Calculated properties

[DFT-PBE] Bi3O4Cl [C2/c]: volume of the conventional unit cell (Z = 4) = 637.4 Å³, volume per atom = 19.92 Å³